{"formula": "NaLiBeF4", "sg": "Pnma", "xc": "r²SCAN", "rms atomic displacement of sodium per Cartesian direction at 298 K [Å]": 0.114, "rms atomic displacement of lithium per Cartesian direction at 298 K [Å]": 0.143, "rms atomic displacement of beryllium per Cartesian direction at 298 K [Å]": 0.102, "rms atomic displacement of fluorine per Cartesian direction at 298 K [Å]": 0.115}
{"formula": "barium vanadate chloride apatite", "xc": "r²SCAN", "rms atomic displacement of barium per Cartesian direction at 298 K [Å]": 0.096, "rms atomic displacement of vanadium per Cartesian direction at 298 K [Å]": 0.083, "rms atomic displacement of oxygen per Cartesian direction at 298 K [Å]": 0.119, "rms atomic displacement of chlorine per Cartesian direction at 298 K [Å]": 0.121}
{"formula": "Ba2GeS4", "sg": "Pnma", "xc": "r2SCAN+rVV10", "rms atomic displacement of barium per Cartesian direction at 298 K [Å]": 0.136, "rms atomic displacement of germanium per Cartesian direction at 298 K [Å]": 0.100, "rms atomic displacement of sulfur per Cartesian direction at 298 K [Å]": 0.142}
{"formula": "La4Cu4O4SeS3", "sg": "P4mm, no. 99", "xc": "r²SCAN", "rms atomic displacement of lanthanum per Cartesian direction at 298 K [Å]": 0.074, "rms atomic displacement of copper per Cartesian direction at 298 K [Å]": 0.141, "rms atomic displacement of oxygen per Cartesian direction at 298 K [Å]": 0.083, "rms atomic displacement of selenium per Cartesian direction at 298 K [Å]": 0.092, "rms atomic displacement of sulfur per Cartesian direction at 298 K [Å]": 0.096}
{"formula": "LiDyP4O12 (lithium dysprosium tetraphosphate)", "sg": "C2/c, no. 15", "xc": "r²SCAN", "rms atomic displacement of lithium per Cartesian direction at 298 K [Å]": 0.114, "rms atomic displacement of dysprosium per Cartesian direction at 298 K [Å]": 0.074, "rms atomic displacement of phosphorus per Cartesian direction at 298 K [Å]": 0.074, "rms atomic displacement of oxygen per Cartesian direction at 298 K [Å]": 0.099}
{"formula": "HfAu", "sg": "P4/nmm, no. 129", "xc": "r²SCAN", "rms atomic displacement of hafnium per Cartesian direction at 298 K [Å]": 0.065, "rms atomic displacement of gold per Cartesian direction at 298 K [Å]": 0.076}
{"formula": "ZnB4O7", "sg": "Cmcm", "xc": "r²SCAN", "rms atomic displacement of zinc per Cartesian direction at 298 K [Å]": 0.065, "rms atomic displacement of boron per Cartesian direction at 298 K [Å]": 0.057, "rms atomic displacement of oxygen per Cartesian direction at 298 K [Å]": 0.059}
{"formula": "SrMg2FeH8", "sg": "P-3m1, no. 164", "xc": "r²SCAN", "rms atomic displacement of strontium per Cartesian direction at 298 K [Å]": 0.093, "rms atomic displacement of magnesium per Cartesian direction at 298 K [Å]": 0.089, "rms atomic displacement of iron per Cartesian direction at 298 K [Å]": 0.069, "rms atomic displacement of hydrogen per Cartesian direction at 298 K [Å]": 0.153}
{"formula": "ScAsO3", "sg": "C2/c", "xc": "r²SCAN", "rms atomic displacement of scandium per Cartesian direction at 298 K [Å]": 0.078, "rms atomic displacement of arsenic per Cartesian direction at 298 K [Å]": 0.079, "rms atomic displacement of oxygen per Cartesian direction at 298 K [Å]": 0.089}
{"formula": "STAS (Sr3Al3TaSi2O14)", "xc": "r²SCAN", "rms atomic displacement of strontium per Cartesian direction at 298 K [Å]": 0.083, "rms atomic displacement of aluminum per Cartesian direction at 298 K [Å]": 0.070, "rms atomic displacement of tantalum per Cartesian direction at 298 K [Å]": 0.064, "rms atomic displacement of silicon per Cartesian direction at 298 K [Å]": 0.069, "rms atomic displacement of oxygen per Cartesian direction at 298 K [Å]": 0.090}
{"formula": "V5Te4", "sg": "C2/m, no. 12", "xc": "r²SCAN", "rms atomic displacement of vanadium per Cartesian direction at 298 K [Å]": 0.080, "rms atomic displacement of tellurium per Cartesian direction at 298 K [Å]": 0.081}
{"formula": "BaGe2F6", "sg": "C2/c, no. 15", "xc": "r²SCAN", "rms atomic displacement of barium per Cartesian direction at 298 K [Å]": 0.119, "rms atomic displacement of germanium per Cartesian direction at 298 K [Å]": 0.146, "rms atomic displacement of fluorine per Cartesian direction at 298 K [Å]": 0.169}
{"formula": "beta-cuprous aluminum chloride", "xc": "r2SCAN+rVV10", "rms atomic displacement of copper per Cartesian direction at 298 K [Å]": 0.189, "rms atomic displacement of aluminum per Cartesian direction at 298 K [Å]": 0.139, "rms atomic displacement of chlorine per Cartesian direction at 298 K [Å]": 0.165}
{"formula": "rhombohedral chromium(III) iodide", "xc": "r2SCAN+U+rVV10", "rms atomic displacement of chromium per Cartesian direction at 298 K [Å]": 0.113, "rms atomic displacement of iodine per Cartesian direction at 298 K [Å]": 0.129}
{"formula": "NiPtF6", "sg": "R-3, no. 148", "xc": "r2SCAN+U", "rms atomic displacement of nickel per Cartesian direction at 298 K [Å]": 0.082, "rms atomic displacement of platinum per Cartesian direction at 298 K [Å]": 0.074, "rms atomic displacement of fluorine per Cartesian direction at 298 K [Å]": 0.106}
{"formula": "AgZnGaSe3", "sg": "Cm, no. 8", "xc": "r2SCAN+rVV10", "rms atomic displacement of silver per Cartesian direction at 298 K [Å]": 0.175, "rms atomic displacement of zinc per Cartesian direction at 298 K [Å]": 0.128, "rms atomic displacement of gallium per Cartesian direction at 298 K [Å]": 0.112, "rms atomic displacement of selenium per Cartesian direction at 298 K [Å]": 0.117}